Computed values

- Si3CON2 (Pmc21, #26): DFT-r2SCAN unit cell volume 151.2 Å³, number of formula units Z 2
- PbFCl-type SrBrF: DFT-r2SCAN unit cell volume 131.8 Å³, number of formula units Z 2
- Cu11Mg2BeInSn5Te20 (P1, #1): r2SCAN+rVV10 unit cell volume (Z = 1) 1142 Å³
- Ir2SeSF2 (Pm): HSE06+D3 cell volume 100.4 Å³, number of atoms in the cell 6
- WHfSe2Te2 (P-6m2, #187): vdW-DF-C09 unit-cell volume (6 atoms) 140.8 Å³
- V2MoPd (P4/nmm): r2SCAN-L volume of the conventional unit cell 115.7 Å³, number of formula units Z 2
- Ba3SrPb2O8 (Amm2, #38): DFT-r2SCAN volume of the conventional unit cell 487.9 Å³, number of formula units Z 2
- Ti8InC4 (I4/m, #87): DFT-PBEsol unit cell volume (Z = 2) 348.9 Å³
- Cs2Sn2S3 (I-4, #82): DFT-r2SCAN unit cell volume (28 atoms) 1100 Å³
- Ti4CoAl7 (Pmmm, #47): PET-OMat-S (machine-learned potential) (remark: not the ground state) cell volume V 184.6 Å³, number of atoms in the cell 12, volume per atom 15.38 Å³
- Mg5Y (P4/mmm, #123): MEAM (force field) (remark: doubtful: it relaxed to a cell whose proportions differ from the given one's by over 8%) cell volume (Z = 1) 144.2 Å³
- Ta2O5 (I4/mmm, #139): DFT-r2SCAN unit cell volume (14 atoms) 264.5 Å³, volume per atom 18.89 Å³